Fe6O7F5 in C2, #5 / r²SCAN+U / rms displacement at 298 K (F, a): 0.084 Å / rms displacement at 298 K (F, b): 0.101 Å / rms displacement at 298 K (F, c): 0.094 Å
CaAlGeF in P4/nmm, #129 / r2SCAN / rms displacement at 298 K (Ca, c): 0.114 Å / rms displacement at 298 K (Ca, perpendicular to c): 0.100 Å / rms displacement at 298 K (Al, c): 0.117 Å / rms displacement at 298 K (Al, perpendicular to c): 0.084 Å / rms displacement at 298 K (Ge, c): 0.099 Å / rms displacement at 298 K (Ge, perpendicular to c): 0.093 Å
CsTlBr4 in P212121 / r²SCAN+rVV10 / rms displacement at 298 K (Br, a): 0.198 Å / rms displacement at 298 K (Br, b): 0.200 Å / rms displacement at 298 K (Br, c): 0.192 Å
K2HI in Pnma, #62 / r²SCAN+rVV10 / rms displacement at 298 K (K, a): 0.175 Å / rms displacement at 298 K (K, b): 0.171 Å / rms displacement at 298 K (K, c): 0.184 Å / rms displacement at 298 K (H, a): 0.208 Å / rms displacement at 298 K (H, b): 0.216 Å / rms displacement at 298 K (H, c): 0.205 Å
GeP2 in Pbam / r²SCAN+rVV10 / rms displacement at 298 K (Ge, a): 0.101 Å / rms displacement at 298 K (Ge, b): 0.112 Å / rms displacement at 298 K (Ge, c): 0.081 Å / rms displacement at 298 K (P, a): 0.106 Å / rms displacement at 298 K (P, b): 0.112 Å / rms displacement at 298 K (P, c): 0.088 Å
Na2SrP4O12 in P4/nbm, #125 / r2SCAN / rms displacement at 298 K (Na, c): 0.144 Å / rms displacement at 298 K (Na, perpendicular to c): 0.152 Å / rms displacement at 298 K (Sr, c): 0.090 Å / rms displacement at 298 K (Sr, perpendicular to c): 0.078 Å / rms displacement at 298 K (P, c): 0.081 Å / rms displacement at 298 K (P, perpendicular to c): 0.075 Å
SrYCuS3 in Pnma, #62 / r2SCAN / rms displacement at 298 K (Sr, a): 0.126 Å / rms displacement at 298 K (Sr, b): 0.084 Å / rms displacement at 298 K (Sr, c): 0.095 Å / rms displacement at 298 K (Y, a): 0.080 Å / rms displacement at 298 K (Y, b): 0.075 Å / rms displacement at 298 K (Y, c): 0.091 Å
LaPtGe in I41md / r2SCAN / rms displacement at 298 K (La, c): 0.097 Å / rms displacement at 298 K (La, perpendicular to c): 0.096 Å / rms displacement at 298 K (Pt, c): 0.091 Å / rms displacement at 298 K (Pt, perpendicular to c): 0.095 Å / rms displacement at 298 K (Ge, c): 0.086 Å / rms displacement at 298 K (Ge, perpendicular to c): 0.106 Å
SrPdTeO6 in P312 / r2SCAN / rms displacement at 298 K (O, c): 0.094 Å / rms displacement at 298 K (O, perpendicular to c): 0.085 Å
NiAs-type nickel(II) telluride / r2SCAN / rms displacement at 298 K (Ni, c): 0.097 Å / rms displacement at 298 K (Ni, perpendicular to c): 0.105 Å / rms displacement at 298 K (Te, c): 0.092 Å / rms displacement at 298 K (Te, perpendicular to c): 0.080 Å
TiV2Se4 in C2/m, #12 / r2SCAN / rms displacement at 298 K (Se, a): 0.083 Å / rms displacement at 298 K (Se, b): 0.080 Å / rms displacement at 298 K (Se, c): 0.080 Å
YAlSe3 in Pm, #6 / r²SCAN+rVV10 / rms displacement at 298 K (Y, a): 0.143 Å / rms displacement at 298 K (Y, b): 0.088 Å / rms displacement at 298 K (Y, c): 0.102 Å / rms displacement at 298 K (Al, a): 0.122 Å / rms displacement at 298 K (Al, b): 0.102 Å / rms displacement at 298 K (Al, c): 0.117 Å